AlVCl<sub>4</sub>I<sub>2</sub> in C2/m / r2SCAN+rVV10 (remark: doubtful) / effective mass of electrons: 4.65 m_e
Sr<sub>2</sub>Mg<sub>3</sub>F<sub>10</sub> in C2/m / DFT-r2SCAN / effective mass of electrons: 0.52 m_e
H2InF5 in P1 / r2SCAN+D3(BJ) / effective mass of electrons: 0.59 m_e
Pb<sub>5</sub>SSe<sub>4</sub> in I4/mmm / WC (remark: doubtful: the gap is so narrow that the bands may be inverted) / effective mass of electrons: 0.12 m_e